Within r2SCAN+U, clinopyroxene CaCoGe2O6 (300 K) is found to have a phonon frequency at which cumulative κ_lat reaches 50% of the total of 68 cm-1 and a phonon frequency at which cumulative κ_lat reaches 90% of the total of 196 cm-1. Cu2HgSnTe2Se2 (C2) (300 K) was studied in r2SCAN+rVV10, where its phonon frequency at which cumulative κ_lat reaches 50% of the total equals 21 cm-1 and its phonon frequency at which cumulative κ_lat reaches 90% of the total equals 76 cm-1. Sr3UZr2N6 (C2/m) (600 K) was studied in DFT (r2SCAN), where its phonon frequency at which cumulative κ_lat reaches 50% of the total equals 74 cm-1 and its phonon frequency at which cumulative κ_lat reaches 90% of the total equals 167 cm-1. SnMoO2 (P2/c) (300 K) was studied in r2SCAN+U+rVV10, where its phonon frequency at which cumulative κ_lat reaches 50% of the total equals 76 cm-1 and its phonon frequency at which cumulative κ_lat reaches 90% of the total equals 221 cm-1. Within DFT (r2SCAN), corundum (Al2O3) (300 K) is found to have a phonon frequency at which cumulative κ_lat reaches 50% of the total of 169 cm-1 and a phonon frequency at which cumulative κ_lat reaches 90% of the total of 424 cm-1. Within DFT (r2SCAN), AgP3O9 (C222_1) (300 K) is found to have a phonon frequency at which cumulative κ_lat reaches 90% of the total of 250 cm-1. Within r2SCAN+rVV10, SiNF (Pmn2_1) (300 K) is found to have a phonon frequency at which cumulative κ_lat reaches 50% of the total of 259 cm-1 and a phonon frequency at which cumulative κ_lat reaches 90% of the total of 511 cm-1. Within DFT (r2SCAN), AuRhS2 (R-3m) (600 K) is found to have a phonon frequency at which cumulative κ_lat reaches 50% of the total of 80 cm-1 and a phonon frequency at which cumulative κ_lat reaches 90% of the total of 177 cm-1. Within DFT (r2SCAN), MgCdS2 (P3m1) (at 300 K) is found to have a phonon frequency at which cumulative κ_lat reaches 50% of the total of 46 cm-1 and a phonon frequency at which cumulative κ_lat reaches 90% of the total of 137 cm-1. Within DFT (r2SCAN), Ba2Pt3O8 (R-3m) (at 300 K) is found to have a phonon frequency at which cumulative κ_lat reaches 50% of the total of 55 cm-1 and a phonon frequency at which cumulative κ_lat reaches 90% of the total of 192 cm-1. chalcopyrite AgAlS2 (300 K) was studied in DFT (r2SCAN), where its phonon frequency at which cumulative κ_lat reaches 50% of the total equals 39 cm-1 and its phonon frequency at which cumulative κ_lat reaches 90% of the total equals 328 cm-1. Within r2SCAN+U, Y2Co(SO4)2(TeO3)2 (P-1) (300 K) is found to have a phonon frequency at which cumulative κ_lat reaches 50% of the total of 49 cm-1. FeTi2O2(PO4)2 (P2_1/c) (600 K) was studied in r2SCAN+U, where its phonon frequency at which cumulative κ_lat reaches 50% of the total equals 78 cm-1 and its phonon frequency at which cumulative κ_lat reaches 90% of the total equals 674 cm-1. K2CN2 (C2/m) (at 300 K) was studied in DFT (r2SCAN), where its phonon frequency at which cumulative κ_lat reaches 50% of the total equals 77 cm-1 and its phonon frequency at which cumulative κ_lat reaches 90% of the total equals 140 cm-1. Zn2SiTe4 (I-42m) (600 K) was studied in r2SCAN+rVV10, where its phonon frequency at which cumulative κ_lat reaches 50% of the total equals 31 cm-1 and its phonon frequency at which cumulative κ_lat reaches 90% of the total equals 66 cm-1. Within r2SCAN+rVV10, CrGeTe3 (R-3) (300 K) is found to have a phonon frequency at which cumulative κ_lat reaches 50% of the total of 38 cm-1 and a phonon frequency at which cumulative κ_lat reaches 90% of the total of 68 cm-1. Co5MnSe8 (F-43m) (300 K) was studied in DFT (r2SCAN), where its phonon frequency at which cumulative κ_lat reaches 50% of the total equals 56 cm-1 and its phonon frequency at which cumulative κ_lat reaches 90% of the total equals 132 cm-1. Within DFT (r2SCAN), SrLa2ZrO6 (R3) (600 K) is found to have a phonon frequency at which cumulative κ_lat reaches 50% of the total of 47 cm-1 and a phonon frequency at which cumulative κ_lat reaches 90% of the total of 116 cm-1. Within r2SCAN+rVV10, NiGa2S4 (P-3m1) (at 300 K) is found to have a phonon frequency at which cumulative κ_lat reaches 50% of the total of 65 cm-1 and a phonon frequency at which cumulative κ_lat reaches 90% of the total of 123 cm-1. AgScHfS4 (Imma) (300 K) was studied in DFT (r2SCAN), where its phonon frequency at which cumulative κ_lat reaches 50% of the total equals 36 cm-1 and its phonon frequency at which cumulative κ_lat reaches 90% of the total equals 128 cm-1. Ba2ZnSi2S7 (C2/c) (600 K) was studied in r2SCAN+rVV10, where its phonon frequency at which cumulative κ_lat reaches 50% of the total equals 33 cm-1 and its phonon frequency at which cumulative κ_lat reaches 90% of the total equals 94 cm-1. Within DFT (r2SCAN), Rh(SO4)F (P-1) (at 600 K) is found to have a phonon frequency at which cumulative κ_lat reaches 50% of the total of 58 cm-1 and a phonon frequency at which cumulative κ_lat reaches 90% of the total of 237 cm-1. Within r2SCAN+U+rVV10, MnCr2O8 (P-3) (600 K) is found to have a phonon frequency at which cumulative κ_lat reaches 50% of the total of 61 cm-1 and a phonon frequency at which cumulative κ_lat reaches 90% of the total of 262 cm-1. Within DFT (r2SCAN), Ba2Mg(BO3)2 (R-3m) (at 600 K) is found to have a phonon frequency at which cumulative κ_lat reaches 50% of the total of 84 cm-1 and a phonon frequency at which cumulative κ_lat reaches 90% of the total of 297 cm-1.